Calculated properties

According to r2SCAN meta-GGA, 51R-SiC (R3m, no. 160) has a 11 component of the elastic stiffness tensor in Voigt notation of 526 GPa, a 12 component of the elastic stiffness tensor in Voigt notation of 109 GPa, a 13 component of the elastic stiffness tensor in Voigt notation of 51.2 GPa, a 33 component of the elastic stiffness tensor in Voigt notation of 575 GPa, a 44 component of the elastic stiffness tensor in Voigt notation of 172 GPa and a 14 component of the elastic stiffness tensor in Voigt notation of 3.2 GPa. At the r2SCAN meta-GGA level, chalcopyrite AlAgSe2 (remark: signs depend on the cell's orientation) shows a Pockels tensor component r41 of -2.35 pm/V and a Pockels tensor component r63 of -2.12 pm/V. According to HSE06 hybrid DFT, hexagonal Nb10BaSiO19 (P63, no. 173) has a theoretical E_gap of 1.2 eV. At the r2SCAN meta-GGA level, the (11-1) surface of Cu4ZrTi2O8 (P2/m) shows a surface IP of 5.7 eV. At the r2SCAN+rVV10 level, α-Al(100) on a β-WP2(010) substrate shows a work of separation W_sep of 1.67 J/m2, a minimum atom–atom distance between film and substrate of 2.35 angstrom and a work function difference (Al minus WP2) of -0.753 eV. According to r2SCAN+rVV10, Rb2S2 (P-62m) (at 300 K) has a lattice thermal conductivity along the a axis of 1.2 W m⁻¹ K⁻¹, a κph ∥ b of 1.2 W m⁻¹ K⁻¹ and a c-axis lattice thermal conductivity of 0.98 W m⁻¹ K⁻¹. At the r2SCAN+rVV10 level, monoclinic AsS2 (P21, no. 4) (at T = 300 K) shows an upper cut-off frequency enclosing 50% of the integrated spectral thermal conductivity κ(ω) for 100 nm grains of 38 1/cm and an upper cut-off frequency enclosing 90% of the integrated spectral thermal conductivity κ(ω) for 100 nm grains of 70 1/cm. At the DFT (PBEsol) level, rhombohedral Al2Cu4AgNi (R3m, no. 160) shows an average volume per atom of 13 Å³/atom. At the r2SCAN meta-GGA level, rhombohedral BiSr3O6 (R-3, no. 148) shows a G-modulus of 26 GPa and a modulus of elasticity of 70 GPa. At the BEEF-vdW level, a (110)-oriented film of Ag7Pt3 (film thickness ~9 Å, {111}-oriented with respect to the parent cubic axes, Au in place of the outermost Ag) shows a theoretical E_gap of 0.0 eV. At the r2SCAN+rVV10 level, Rb3Tl2InCl6 (C2/m) shows a CBM effective mass of 0.51 m0. According to r2SCAN meta-GGA, monoclinic PtSc6Ge2Se3 (C2/m, no. 12) has a Ge 4p orbital occupancy per atom of 3.4, a Ge 4p-band center vs. EF (occupied states) of -1.91 eV, a Se 4p orbital occupancy per atom of 4.8 and a Se 4p-band center vs. EF (occupied states) of -4.38 eV. At the r2SCAN+rVV10 with HSE06 band edges level, a selenium vacancy in skippenite (Bi2TeSe2) shows a transition level ε(0/2+) measured from the VBM of 0.81 eV and a transition level ε(0/2+) measured down from the CBM of 0.38 eV. At the r2SCAN meta-GGA level, the (0001) surface of Sc2BiSe (R-3m) (ending in half a plane of Se over Sc) shows a directionally averaged tensile surface stress of -0.4 N/m. According to r2SCAN meta-GGA, monoclinic CuZr2Ge (P21/m, no. 11) has an absolute value of eQV_zz/h at the germanium nucleus of 4.13 MHz and a highest nuclear quadrupole resonance frequency of germanium of 0.675 MHz. At the r2SCAN+rVV10 level, C4N5S3 (P-1) shows a Bader partial charge averaged over C sites of 0.79 e, a Bader partial charge averaged over N sites of -1.30 e and a Bader partial charge averaged over S sites of 1.12 e. At the r2SCAN meta-GGA level, W3Rh3Pt2 (Pmmm) shows an average Bader volume per W atom of 13.5 Å3, an average Bader volume per Rh atom of 14.5 Å3 and an average Bader volume per Pt atom of 16.9 Å3. According to r2SCAN meta-GGA, hexagonal Ga3Mg4 (P63/m, no. 176) has an average volume per atom of 19 Å³/atom. According to r2SCAN meta-GGA, monoclinic Zn4Au2Y3 (C2/m, no. 12) has a compression modulus of 84 GPa. At the optPBE-vdW level, tetragonal MoKCs2BrCl5 (I4mm, no. 107) shows an average volume per atom of 33 Å³/atom. At the r2SCAN meta-GGA level, a rhombohedral Al9Ni3La(01-12) slab (R32, no. 155) (top layer Al, then Al and 2 Ni and, on the other side, top layer LaAl, then Al, Al and Ni2Al) shows a mean surface excess energy per unit area of 1.64 J/m2 and an average of the principal surface stresses (mean of both faces, tension positive) of 1.4 N/m. At the r2SCAN+rVV10 level, Na3Pu2Cl8 (C2/m) shows an effective hole mass parallel to b of 5.6 m0 and a hole mass along an axis tilted 24° from [101] of 35 m0. According to r2SCAN meta-GGA, La2Rh3PdGa4 (P-4m2) has a Fermi-level density of states of 0.55 per eV per atom. According to r2SCAN meta-GGA, a tetragonal InIr2Nb2Sb(1 1 0) slab (I-42d, no. 122) (top layer InIr2Nb2Sb, then InIr2Nb2Sb, from the bulk band edges) has a surface IP of 4.4 eV. According to r2SCAN meta-GGA, CrB-type NbB has a plasma energy ħω_p along a of 4.2 eV, a b-axis plasma energy of 5.2 eV and a c-axis plasma frequency of 5.3 eV. According to HSE06+SOC, electrons in the conduction band of triclinic Cs2PSe5 (P-1, no. 2) has a Seebeck coefficient (1e+18 cm⁻³ doping, 600 K) of -639 μV K⁻¹, a Seebeck coefficient (1e+19 cm⁻³ doping, 600 K) of -441 μV K⁻¹, a Seebeck coefficient (1e+20 cm⁻³ doping, 600 K) of -245 μV K⁻¹ and a Seebeck coefficient (1e+21 cm⁻³ doping, 600 K) of -59 μV K⁻¹. According to r2SCAN+rVV10, rhombohedral Mo2Ta2O11 (R-3m, no. 166) has a theoretical bandgap in the monolayer limit of 3.24 eV and a theoretical monolayer bandgap with SOC of 3.11 eV. At the r2SCAN meta-GGA level, tetragonal InNb8 (I4/mmm, no. 139) shows a formation enthalpy of 0.0 eV/atom. According to r2SCAN meta-GGA, rhombohedral GaCu2NiSc4 (R-3m, no. 166) has a bare intraband plasma frequency ħω_p of 4.61 eV, a minimum unscreened plasma energy over polarizations of 4.33 eV, a lowest plasmon energy of 13.54 eV, a solar absorptivity of the opaque material of 45 %, a light transmittance τv of a 10 nm layer of 38 % and a hyperbolic window width of 0.00 eV. At the r2SCAN meta-GGA level, orthorhombic CuSb (Cmcm, no. 63) shows a bare intraband plasma frequency ħω_p of 6.30 eV, a minimum unscreened plasma energy over polarizations of 3.11 eV, a lowest plasmon energy of 15.06 eV, a quasi-static Q_LSPR (−ε1/ε2) at 633 nm of 0.84 and a solar absorptivity of the opaque material of 36 %. At the r2SCAN+rVV10 level, monoclinic Sb3Te2S2 (C2/m, no. 12) shows a formation enthalpy of -0.1 eV/atom. At the DD-RSH-CAM level, bromine substituting for arsenic in zinc-blende InAs shows a transition level ε(1+/2+) measured from the VBM of 0.46 eV, a transition level ε(1+/2+) measured down from the CBM of 0.01 eV, a transition level ε(0/1+) measured from the VBM of 0.47 eV and a donor ionization energy (0/1+) of 0.00 eV.